At the DFT-LDA level, Ni5Mn (space group Cmmm) shows a total magnetic moment of 6.36 μB/formula unit.
At the r2SCAN meta-GGA level, Pt2PdRh9 (space group P4/mmm) shows a total magnetic moment of 2.18 μB/formula unit.
At the r²SCAN+U level, Ru2CuSr6O12 (space group C2/m) shows a total magnetic moment of 0.00 μB/formula unit.
At the GGA-PBEsol level, Mn3Ge (space group Pm-3m) (remark: doubtful; other calculations of this phase find no net moment) shows a total magnetic moment of 5.00 μB/formula unit.
At the r²SCAN+rVV10 level, Bi2SrSe4 (space group Pnma) shows a total magnetic moment of 0.00 μB/formula unit.
At the LDA+U level, InCrS3 (space group Cmc21) (remark: other calculations of this phase find no net moment) shows a total magnetic moment of 3.0 μB/formula unit.
According to r2SCAN meta-GGA, RuBi6O12 (space group P-1) has a total magnetic moment of 0.00 μB/formula unit.
At the BLYP level, CoMn2SnO6 (space group R3) (remark: another spin order may be lower) shows a total magnetic moment of 9.0 μB/formula unit.
According to r2SCAN meta-GGA, Cu2Ba2Se3 (space group C2/m) has a total magnetic moment of 0.00 μB/formula unit.
According to r²SCAN+U+rVV10, NiKP3O9 (space group R3) (remark: the magnetic order is undecided) has a total magnetic moment of 2.00 μB/formula unit.
At the DFT-LDA level, W2Ti3C5 (space group P-6m2) shows a total magnetic moment of 0.00 μB/formula unit.
At the OFR2 level, AlPt8Ge6As (space group Pm) shows a total magnetic moment of 0.00 μB/formula unit.
At the r2SCAN meta-GGA level, HfRa2O4 (space group I4/mmm) shows a total magnetic moment of 0.00 μB/formula unit.
At the r2SCAN meta-GGA level, AlCu2 (space group I4/mmm) shows a total magnetic moment of 0.00 μB/formula unit.
According to HSE06 hybrid DFT, ZnMg4S5 (space group R3m) has a total magnetic moment of 0.00 μB/formula unit.
According to GGA-PBEsol, tetrataenite (FeNi) has a total magnetic moment of 3.15 μB/formula unit.
At the r²SCAN+rVV10 level, ThBiLaSe2 (space group Pnma) shows a total magnetic moment of 0.00 μB/formula unit.
At the r²SCAN+rVV10 level, alpha-sodium metaaluminate shows a total magnetic moment of 0.00 μB/formula unit.
At the r2SCAN meta-GGA level, Sc2SeS (space group R-3m) shows a total magnetic moment of 0.00 μB/formula unit.
At the r2SCAN meta-GGA level, Ni5Co5Fe2 (space group P4/mmm) shows a total magnetic moment of 18.70 μB/formula unit.
At the GGA-PBE level, ThNi2Si2 (space group I4/mmm) shows a total magnetic moment of 0.00 μB/formula unit.
At the r²SCAN+rVV10 level, C12H12EuNaO12 (space group C2221) shows a total magnetic moment of 6.00 μB/formula unit.
At the r²SCAN+U level, BaCo2O6C (space group P-3) shows a total magnetic moment of 0.00 μB/formula unit.
According to r²SCAN+U, U4Li3KO12 (space group Im-3) has a total magnetic moment of 0.00 μB/formula unit.